[BLYP] TaMoN2 in P63/mmc: density of states within about 0.2 eV of the Fermi level = 0.291 states/eV per atom
[PBE+D3(BJ)] 1T-PtSSe, two-dimensional structure, 1 layer: cleavage energy = 0.6 J/m²
[LDA] Ga4N3As in P3m1, No. 156, -1.5% uniaxial strain along [1-100]: density of states within about 0.2 eV of the Fermi level = 0.138 states/eV per atom, energy relative to the unstrained cell = 1.892 meV/atom, uniaxial stress, positive in tension = -3.070 GPa
[r2SCAN+rVV10] SrPoO3 in Pnma, No. 62: net moment = 0.0 μB per atom
[r2SCAN+rVV10] PbCsCl2F in Amm2, No. 38: static permittivity = 14
[PBEsol] Nb3KS6 in P21/m, No. 11: calculated band gap = 0.0 eV
[r2SCAN+U] SnMnO4 in Cmmm, No. 65: swelling on filling with Li = 19.0 %, mean voltage on filling with Li = 2.71 V, mean binding energy of Li in the voids = 2.71 eV per atom, Li atoms taken up per formula unit = 1, energy above rivals once filled with Li = 112 meV per atom
[PBE] WFeMg2O6 in R3, No. 146: largest atomic moment = 3.38 μB, magnetisation = 0.00 T, lead of parallel spins over the best other order = -6 meV per magnetic atom
[PBE] monteponite (CdO), +1.5% biaxial strain in the (111) plane, other dimensions held: calculated band gap = 0.0 eV [observed: unstrained CdO (Fm-3m): optical gap 2.1 eV (mostly optical data, may exceed electronic gap)]
[HSE06] Au3KS2 in P-3m1, No. 164: net moment = 0.0 μB per atom
[r2SCAN] Heusler AlZrPd2: density = 8.30 g/cm³, cohesive energy = 5.20 eV/atom, states at Fermi level = 0.64 per eV per atom
[PBEsol] PbGeO4 in I41md (remark: doubtful: the cell and its end members may not have kept one structure): energy of mixing from PbO2 and GeO2 in the P42/mnm structure = 92.90 meV/atom
[VASP (PBEsol with hybrid band edges)] SnO (dopant: K, doping density: 10^17/cm³, growth: 300 °C at anion share 1) (remark: an upper limit): log10 of the compensating charge per cm³ = 12
[r2SCAN] tetragonal PbTiO3 in P4mm (remark: or more): electron mass in the heaviest direction = 50 mₑ
[GW (G0W0 from PBE)] antifluorite Li2Se: calculated band gap = 4.5 eV
[PBE] TaSiC2 in R-3m, No. 166: density of states within about 0.2 eV of the Fermi level = 0.257 states/eV per atom, mean Fermi velocity = 6.689 10⁵ m/s
[PBE] Heusler InCu2Sc in Fm-3m, No. 225: density = 7.18 g/cm³, energy above competing phases = 0 meV/atom, cohesive energy = 3.69 eV/atom, states at Fermi level = 0.39 per eV per atom
[r2SCAN] CaLiBO3 in P63/m, No. 176: electronic permittivity = 2.72, lowest optical vibration = 118 cm⁻¹, highest vibration at Γ, with the longitudinal shift = 1356 cm⁻¹, polar coupling factor 1/ε∞ − 1/ε0 = 0.231
[LDA] AlNiRuTa in P4mm, No. 99: density of states within about 0.2 eV of the Fermi level = 0.839 states/eV per atom, mean Fermi velocity = 3.412 10⁵ m/s
[r2SCAN+rVV10] Sc2CuO4 in I4/mmm, No. 139: net moment = 0.0 μB per atom
[PBE] Ba3VTe4Br in I4/mcm: density = 5.30 g/cm³, cohesive energy = 3.83 eV/atom, states at Fermi level = 0.10 per eV per atom
[DD-r2SCANH with spin-orbit coupling] MgLi2I4 in I-42m, No. 121: calculated band gap = 6.0 eV
[r2SCAN] Al2AgTi in P4/mmm, No. 123 (remark: without LO-TO splitting): top optical phonon = 341 cm⁻¹
[r2SCAN] BeYB in P63/mmc, No. 194: largest atomic moment = 0.09 μB, magnetisation = 0.07 T, size of the spin polarisation at Fermi level = 34 %, lead of parallel spins over the best other order = 21 meV per magnetic atom
[PBE+D3(BJ)] TaHfSe4 in P2/m, No. 10, two-dimensional structure, 2 layers: cleavage energy = 0.6 J/m²
[r2SCAN+rVV10] BiCaBrCl in R-3m, No. 166: volume = 33 Å³ per atom
[r2SCAN] Fe3CaC in Pm-3m, No. 221: density = 5.44 g/cm³, cohesive energy = 4.37 eV/atom, states at Fermi level = 0.456 per eV per atom
[PBE] RuRh in P-3m1: density of states within about 0.2 eV of the Fermi level = 1.009 states/eV per atom, mean Fermi velocity = 4.551 10⁵ m/s, Drude plasma energy (mean over directions) = 7.557 eV, Drude plasma energy (in the basal plane) = 8.012 eV, Drude plasma energy (along c) = 6.551 eV, resistivity times mean free path, ρλ (mean over directions) = 4.896 10⁻¹⁶ Ω m²
[r2SCAN+rVV10] Cs2Ni3P3 in P-6m2: energy of formation = -0.5 eV per atom
[r2SCAN+rVV10] WSe2O7 in P1, No. 1: density = 5.40 g/cm³, cohesive energy = 4.70 eV/atom
[r2SCAN] Cu4Ba2Li5 in R3m, No. 160: energy of formation = 0.0 eV per atom
[r2SCAN] Heusler GaHfCo2: density = 11.14 g/cm³, energy above competing phases = -72 meV/atom, cohesive energy = 5.12 eV/atom, states at Fermi level = 0.24 per eV per atom